{"compound": "orthorhombic EuNbO3", "method": "r²SCAN", "m(Eu) [μ_B]": 6.71, "m(Nb) [μ_B]": -0.05}
{"compound": "Mg5Ag6Al", "space_group": "C2/m", "system": "Sn substituting for Mg (site 3 of 3), 1 in 10", "method": "r2SCAN+SOC", "remark": "doubtful: it includes the strain energy of another functional's geometry", "energy of substitution [eV]": 0.63}
{"compound": "Sc2HfZr", "space_group": "Pmm2", "method": "r²SCAN", "main component Vzz of the EFG tensor at Hf [×10²¹ V/m²]": -11.1, "Hf quadrupolar asymmetry parameter ηQ": 0.29, "unsigned quadrupole coupling constant (QCC) of Hf [MHz]": 908, "Hf NQR frequency ν_NQR (highest line) [MHz]": 193, "main component Vzz of the EFG tensor at Zr [×10²¹ V/m²]": 3.45, "Zr quadrupolar asymmetry parameter ηQ": 0.68}
{"compound": "SrPd4Sn2", "space_group": "I4/mcm", "method": "r²SCAN", "interband contribution to ε2 at 0.5 eV": 61, "interband contribution to ε2 at 0.75 eV": 48, "interband contribution to ε2 at 1 eV": 29, "interband contribution to ε2 at 1.25 eV": 17, "interband contribution to ε2 at 1.5 eV": 13, "interband contribution to ε2 at 2 eV": 10}
{"compound": "orthorhombic C2H3ClCuN", "space_group": "Pnma", "system": "(001) slab, terminated by 2 H, with C beneath, from the bulk band edges", "method": "r2SCAN+rVV10", "VBM depth below vacuum [eV]": 4.45}
{"compound": "orthorhombic Ba1 Co1 O2", "space_group": "Cmme", "method": "AM05", "DOS near EF (about ±0.4 eV) [states/eV per atom]": 0.892, "largest atomic spin magnetic moment [μ_B]": 2.037}
{"compound": "tetragonal Al4 Co1 Fe4 Ge1", "space_group": "P4/m", "method": "r²SCAN", "calculated bandgap [eV]": 0.00}
{"compound": "rhombohedral Cl3 Ir1 Te6", "space_group": "R-3c", "method": "r2SCAN+rVV10", "energy above the ground-state hull [meV per atom]": 0.0, "cohesive energy of the solid [eV atom⁻¹]": 3.11, "theoretical density [g/cm3]": 6.06, "E_form (SOC) [eV atom⁻¹]": -0.442}